Simulation summary

VGaCo2 (P4/mmm); r2SCAN meta-GGA; unit-cell volume (4 atoms): 47.05 Å³
InTlFr₂Cl₆ (Fm3̄m); HSE06 hybrid DFT; unit-cell volume (Z = 4): 1412 Å³
ZrBaS₃ (P6₃/mmc); DFT (PBE); unit-cell volume: 258.6 Å³; number of formula units Z: 2
Rb₂I₃BrF₂ (Pmm2); r2SCAN meta-GGA; unit-cell volume: 273.4 Å³; number of formula units Z: 1; volume per atom: 34.17 Å³
BiScO3 (C2/c); HSE06 hybrid DFT; unit-cell volume (40 atoms): 552.0 Å³
luzonite Ga₃AlAs₄ (P4̄3m); GFN1-xTB (tight binding); unit-cell volume (8 atoms): 187.2 Å³
AgZnCsSe₂ (Cmme); DFT (PBEsol); unit-cell volume (20 atoms): 561.9 Å³; volume per atom: 28.10 Å³
HfPdNiAl (P-3m1); rSCAN; unit-cell volume (Z = 2): 123.7 Å³
Pt₂MnO₆ (P3̄1m); r²SCAN+rVV10; unit-cell volume (Z = 1): 100.6 Å³
KO₄Cl (I4̄2m); MS2; unit-cell volume (Z = 2): 206.5 Å³
MgCd5S6 (C222); PET-OMAD-S (machine-learned potential); unit-cell volume (Z = 2): 584.4 Å³
NbMnZn₂O₆ (P1); r2SCAN meta-GGA; unit-cell volume: 107.0 Å³; number of atoms in the cell: 10
BiCl₅ (P6₃/mmc); MACE-MPA-0+D3(BJ) (machine-learned potential); unit-cell volume: 372.3 Å³; number of formula units Z: 2
Mo₃TiN₄ (P2/m); DFT (PBEsol); unit-cell volume: 77.28 Å³; number of formula units Z: 1
Co₆MoW (P6̄m2); DFT (PBE); unit-cell volume: 92.16 Å³; number of atoms in the cell: 8
CuFeCm2O6 (P21/c); r²SCAN+U; unit-cell volume: 231.2 Å³; number of atoms in the cell: 20
Cr(BF4)F (C2); r²SCAN+rVV10; unit-cell volume: 160.0 Å³; number of atoms in the cell: 14; volume per atom: 11.43 Å³
TiNaS₂ (R3̄m); PET-OMAD-S (machine-learned potential); unit-cell volume (hexagonal axes, 12 atoms): 210.5 Å³
Mn (Cmcm); MEAM (force field); unit-cell volume (16 atoms): 200.3 Å³
Rb2MgZnH6 (Fm-3m); PET-OMat-S (machine-learned potential); unit-cell volume (40 atoms): 530.0 Å³; volume per atom: 13.25 Å³
SnCuPdCo (P3m1); MACE-MPA-0 (machine-learned potential); unit-cell volume (Z = 1): 67.73 Å³; volume per atom: 16.93 Å³
Ga₃Al₂N₃As₂ (C2); DFT (PBEsol); unit-cell volume: 297.2 Å³; number of atoms in the cell: 20
InP₃O₉ (Cc); PBE+D3; unit-cell volume (52 atoms): 674.7 Å³; volume per atom: 12.98 Å³
Bi₂STeI₂ (P3m1); rVV10; unit-cell volume: 217.4 Å³; number of atoms in the cell: 6